Calculated properties

## cadmium (0001)/niobium monoboride (111)
r2SCAN+rVV10 results
interfacial work of separation: 2.03 J/m^2
Wad (capped at 2γ_metal): 0.92 J/m^2
θc: 0 degrees
equilibrium interfacial distance d0: 2.27 Å

## I4/mmm Sm2O2Te(102) on P-3m1 Ge2As2Te5(0001)
r2SCAN+rVV10 results
interfacial work of separation: 0.45 J/m^2
minimum atom–atom distance between film and substrate: 3.40 Å
interface dipole Δ: -0.58 eV

## Fm-3m BaSe(100) on P63/mmc TlInS2(0001)
r2SCAN+rVV10 results
interfacial work of separation: 0.247 J/m^2
minimum atom–atom distance between film and substrate: 3.52 Å
interface dipole Δ: -0.216 eV

## film of P2₁2₁2₁ barium metasilicate (001) on Fm3̄m calcium sulfide (100)
r2SCAN+rVV10 results
interfacial work of separation: 0.615 J/m^2
minimum atom–atom distance between film and substrate: 2.34 Å
interface dipole Δ: -1.19 eV

## film of Fm3̄m lead selenide (110) on F4̄3m indium arsenide (110), fit 3
r2SCAN+rVV10 results
interfacial work of separation: 0.535 J/m^2
minimum atom–atom distance between film and substrate: 2.43 Å
interface dipole Δ: -0.516 eV

## film of Pnma platinum silicide (100) on P4₂/nmc hafnium oxide (101)
r2SCAN+rVV10 results
remark: this method failed a lab check: work of separation
interfacial work of separation: 1.90 J/m^2

## Re(0001) on Ta2C(01−11) (anti-CdI2 structure)
r2SCAN+rVV10 results
interfacial work of separation: 4.66 J/m^2
Wad (capped at 2γ_metal): 4.66 J/m^2
θc: 63.1 degrees
equilibrium interfacial distance d0: 2.09 Å

## film of Fd3̄m TiW (100) [bcc (100)] on Pm3̄m ruthenium aluminide (100)
r2SCAN+rVV10 results
interfacial work of separation: 6.00 J/m^2
minimum atom–atom distance between film and substrate: 2.22 Å
work function difference (film minus the substrate): -0.55 eV

## film of Fm3̄m platinum (111) on P6₃/mmc InGaO₃ (0001)
r2SCAN+rVV10 results
remark: this method failed a lab check: work of separation
interfacial work of separation: 1.11 J/m^2

## film of Pm3̄m scandium trialuminide (100) on P4₂/mnm germanium dioxide (100)
r2SCAN+rVV10 results
remark: this method failed a lab check: work of separation
interfacial work of separation: 3.52 J/m^2

## film of Cmcm FeAl₆ (001) on F4̄3m indium phosphide (110)
r2SCAN+rVV10 results
remark: this method failed a lab check: work of separation
interfacial work of separation: 1.44 J/m^2

## copper (001)/B-terminated magnesium diboride (0001)
r2SCAN+rVV10 results
interfacial work of separation: 4.06 J/m^2
Wad (capped at 2γ_metal): 4.04 J/m^2
θc: 0 degrees
equilibrium interfacial distance d0: 1.71 Å

## film of P2₁/c lanthanum disilicate (001) on F4̄3m aluminum arsenide (100), fit 2
r2SCAN+rVV10 results
interfacial work of separation: 1.07 J/m^2
minimum atom–atom distance between film and substrate: 1.76 Å
interface dipole Δ: -2.18 eV

## film of P6₃mc beryllium oxide (101̄0) on P4/nmm Bi₂OS₂ (001)
r2SCAN+rVV10 results
interfacial work of separation: 0.40 J/m^2
minimum atom–atom distance between film and substrate: 2.51 Å
interface dipole Δ: 0.09 eV

## Cmc21 Bi2SiO5(100) on Cmc21 Bi2GeO5(100), fit 2
r2SCAN+rVV10 results
interfacial work of separation: 2.41 J/m^2
minimum atom–atom distance between film and substrate: 2.30 Å
interface dipole Δ: 0.147 eV

## film of R3̄c rhodium trifluoride (0001) on P2₁2₁2₁ arsenic pentoxide (101)
r2SCAN+rVV10 results
interfacial work of separation: 1.55 J/m^2
minimum atom–atom distance between film and substrate: 1.79 Å
interface dipole Δ: 1.19 eV

## potassium (110)/TiSi-terminated pentatitanium trisilicide (0001)
r2SCAN+rVV10 results
interfacial work of separation: 0.92 J/m^2
Wad (capped at 2γ_metal): 0.26 J/m^2
θc: 0 degrees
equilibrium interfacial distance d0: 2.65 Å

## F-43m GaAs(110) on I-42d ZnSiAs2(110)
r2SCAN+rVV10 results
interfacial work of separation: 1.73 J/m^2
d_min across the interface: 2.38 Å
interface dipole Δ: -0.07 eV

## film of P6₃/mmc ruthenium (0001) on R3̄c lanthanum aluminate (0001)
r2SCAN+rVV10 results
remark: this method failed a lab check: work of separation
interfacial work of separation: 1.08 J/m^2

## film of R3̄ zinc metagermanate (0001) on P3₁21 aluminum arsenate (0001)
r2SCAN+rVV10 results
interfacial work of separation: 1.27 J/m^2
minimum atom–atom distance between film and substrate: 1.77 Å
interface dipole Δ: -1.31 eV

## film of I4/mmm RbAgO (100) on I4₁/amd yttrium phosphate (110), fit 2
r2SCAN+rVV10 results
interfacial work of separation: 0.730 J/m^2
minimum atom–atom distance between film and substrate: 2.09 Å
interface dipole Δ: -2.43 eV

## R-3m PtCoO2(0001) on Fd-3m Bi2Ir2O7(111)
r2SCAN+rVV10 results
interfacial work of separation: 3.78 J/m^2
minimum atom–atom distance between film and substrate: 2.05 Å
work function difference (film minus the substrate): 1.60 eV

## CuAu (101)/layered boron nitride-type boron nitride (0001)
r2SCAN+rVV10 results
remark: this method failed its lab check
interfacial work of separation: 0.49 J/m^2
Wad (capped at 2γ_metal): 0.49 J/m^2
θc: 131 degrees

## film of Fm3̄m platinum (111) on Fm3̄m zirconium dodecaboride (110)
r2SCAN+rVV10 results
interfacial work of separation: 5.00 J/m^2
minimum atom–atom distance between film and substrate: 2.01 Å
work function difference (film minus the substrate): 1.09 eV